Calculated properties

When alpha-NaFeO2 in R-3m, #166 is calculated with r2SCAN+U, the cell volume V (hexagonal axes) is 127.4 Å³ and the number of formula units Z is 3.
We ran PBE+D3(BJ) on rhombohedral Sb2Se3 in R-3m, #166 and found that its unit cell volume (hexagonal axes, 15 atoms) is 392.7 Å³ and its volume per atom is 26.18 Å³.